Calculated properties

With r2SCAN+rVV10 with HSE06 band edges, we obtain for Pnna BiNbO4(010) on Fd-3m Si(110) a valence offset (film less substrate) of -2.93 eV.
Calculations on SiC2N4 (111) (Pn-3m)/BaTe3 (101) (P-421m) with r2SCAN+rVV10 with HSE06 band edges yield a valence offset (film less substrate) of -1.18 eV and a conduction offset (film less substrate) of 3.00 eV.
Calculations on SrMg2N2 (0001) (P-3m1)/GaN (110) (F-43m) with r2SCAN+rVV10 with HSE06 band edges yield a valence offset (film less substrate) of 0.70 eV and a conduction offset (film less substrate) of 0.64 eV.
With r2SCAN+rVV10 with HSE06 band edges, we obtain for I-42m Cu2WS4(001) on Fm-3m LaN(100) a valence offset (film less substrate) of -1.65 eV and a conduction offset (film less substrate) of 0.01 eV.
Calculations on InAs (100) (F-43m)/MgGeAs2 (001) (I-42d) with r2SCAN+rVV10 with HSE06 band edges (remark: not checked against measurements) yield a valence offset (film less substrate) of 0.17 eV and a conduction offset (film less substrate) of -1.05 eV.
With r2SCAN+rVV10 with HSE06 band edges, we obtain for RuAs2 (010) (Pnnm)/Ge (110) (Fd-3m), fit 2 a valence offset (film less substrate) of -1.10 eV and a conduction offset (film less substrate) of -0.770 eV.
With r2SCAN+rVV10 with HSE06 band edges, we obtain for SrN2O6 (111) (Pa-3)/SrZn2As2 (0001) (P-3m1) a valence offset (film less substrate) of -5.07 eV and a conduction offset (film less substrate) of -0.380 eV.
With r2SCAN+rVV10 with HSE06 band edges, we obtain for Mg2SiO4 (101) (Pnma)/Zn2SnO4 (101) (Imma) [spinel (111)] a valence offset (film less substrate) of -0.678 eV and a conduction offset (film less substrate) of 3.29 eV.
With HSE06 hybrid DFT, we obtain for ZnSiAs2 (100) (I-42d)/AlInP2 (001) (P-4m2) [zincblende (100)], fit 4 (remark: not checked against measurements) a valence offset (film less substrate) of 0.51 eV and a conduction offset (film less substrate) of 0.02 eV.
Calculations on Pnma Bi2S3(100) on P4mm BaTiO3(110) with r2SCAN+rVV10 with HSE06 band edges yield a valence offset (film less substrate) of 0.99 eV.
With r2SCAN+rVV10 with HSE06 band edges, we obtain for MgO2H2 (0001) (P-3m1)/SnS2 (0001) (P-3m1) a valence offset (film less substrate) of 1.15 eV and a conduction offset (film less substrate) of 5.41 eV.
With r2SCAN+rVV10 with HSE06 band edges, we obtain for F-43m InAs(110) on Pbcn AlTaO4(010) a valence offset (film less substrate) of 2.63 eV and a conduction offset (film less substrate) of -2.06 eV.
With r2SCAN+rVV10 with HSE06 band edges, we obtain for Ag3AsS4 (010) (Pmn21)/Cu2HgSiSe4 (010) (Pmn21) a valence offset (film less substrate) of -0.47 eV and a conduction offset (film less substrate) of 0.07 eV.
Calculations on Fm-3m MgO(100) on Pbam PbZrO3(001) with r2SCAN+rVV10 with HSE06 band edges yield a valence offset (film less substrate) of -0.520 eV and a conduction offset (film less substrate) of 2.64 eV.
With r2SCAN+rVV10 with HSE06 band edges, we obtain for ZnGeP2 (110) (I-42d)/Cu2SiS3 (010) (Cc) a valence offset (film less substrate) of 0.0780 eV and a conduction offset (film less substrate) of -0.561 eV.
With r2SCAN+rVV10 with HSE06 band edges, we obtain for Al2O3 (0001) (R-3c)/MoS2 (0001) (R3m) a valence offset (film less substrate) of -1.64 eV and a conduction offset (film less substrate) of 5.14 eV.
With r2SCAN+rVV10 with HSE06 band edges, we obtain for FeSi (110) (P213)/CdTe (110) (F-43m) a valence offset (film less substrate) of 0.493 eV and a conduction offset (film less substrate) of 0.657 eV.
Calculations on R-3 MgPdF6(21-3-2) on P42/mnm MgF2(110) with r2SCAN+rVV10 with HSE06 band edges yield a valence offset (film less substrate) of -0.148 eV and a conduction offset (film less substrate) of -5.54 eV.
Calculations on BaTe (100) (Fm-3m)/MgIn2S4 (100) (Fd-3m) with r2SCAN+rVV10 with HSE06 band edges yield a valence offset (film less substrate) of 1.84 eV and a conduction offset (film less substrate) of 1.16 eV.
Calculations on R-3m KHoS2(10-11) on Fd-3m Si(100) with r2SCAN+rVV10 with HSE06 band edges (remark: 4f levels left out) yield a valence offset (film less substrate) of -1.84 eV.
With r2SCAN+rVV10 with HSE06 band edges, we obtain for FeP2 (010) (Pnnm)/MgB7 (011) (Imma) a valence offset (film less substrate) of -0.408 eV and a conduction offset (film less substrate) of -0.946 eV.
Calculations on ScAlN2 (010) (Pmc21) [wurtzite (10-10)]/ZrO2 (001) (P42/nmc) with r2SCAN+rVV10 with HSE06 band edges yield a valence offset (film less substrate) of 2.39 eV and a conduction offset (film less substrate) of 0.904 eV.
With r2SCAN+rVV10 with HSE06 band edges, we obtain for RbI (100) (Fm-3m)/BiVO4 (010) (C2/c) a valence offset (film less substrate) of 0.942 eV and a conduction offset (film less substrate) of 2.41 eV.
With r2SCAN+rVV10 with HSE06 band edges, we obtain for Gd3NbO7 (100) (Cmcm)/ZnTiO3 (10-14) (R-3) (remark: 4f levels left out) a valence offset (film less substrate) of 1.00 eV and a conduction offset (film less substrate) of 0.50 eV.